Computed values

crystal & space group & method & result \\
\hline
Hf2CN & Pm & SevenNet-l3i5 (machine-learned potential) & unit-cell volume 145.8 Å³; number of atoms in the cell 12 \\
wurtzite AlSb & P63mc & PBEsol & unit-cell volume (4 atoms) 117.3 Å³ \\
Zr2ZnN & R-3m & PBEsol & unit-cell volume (hexagonal axes, 12 atoms) 188.5 Å³; volume per atom 15.71 Å³ \\
Na2LiGaAs2 & Cmce & MACE-MPA-0+D3(BJ) (machine-learned potential) & unit-cell volume (Z = 8) 962.2 Å³ \\
tellurium(VI) oxide (TeO3) & R-3 & r²SCAN+rVV10 & unit-cell volume (hexagonal axes) 329.5 Å³; number of atoms in the cell 24; volume per atom 13.73 Å³ \\
Ba2ZrTiO6 & P4/mmm & PET-OMAD-S (machine-learned potential) & unit-cell volume (10 atoms) 135.7 Å³; volume per atom 13.57 Å³ \\
Mg2AgGaSe4 & I-42m & r2SCAN & unit-cell volume 409.4 Å³; number of formula units Z 2; volume per atom 25.59 Å³ \\
Sc3InAl3N7 & I4mm & PBEsol & unit-cell volume 289.4 Å³; number of formula units Z 2 \\
PbMn7O12 & Im-3 & r2SCAN & unit-cell volume 408.0 Å³; number of atoms in the cell 40 \\
MgLuPd4In2 & R-3m & r2SCAN & unit-cell volume (hexagonal axes, Z = 3) 423.1 Å³ \\
La2WO6 & Fddd & r2SCAN & unit-cell volume 2065 Å³; number of formula units Z 16; volume per atom 14.34 Å³ \\
Y5RhAu9 & I4mm & r2SCAN & unit-cell volume 617.1 Å³; number of formula units Z 2 \\
ZrPtS2Se2 & P2/m & PBE+D3(BJ) & unit-cell volume (6 atoms) 127.7 Å³; volume per atom 21.29 Å³ \\
BiScTe3 & R3m & r²SCAN+rVV10 & unit-cell volume (hexagonal axes) 484.1 Å³; number of atoms in the cell 15 \\
Sc2InBN4 & R-3m & PBEsol & unit-cell volume (hexagonal axes) 241.3 Å³; number of formula units Z 3 \\
Al4N3P & P-43m & PBEsol & unit-cell volume 101.0 Å³; number of atoms in the cell 8 \\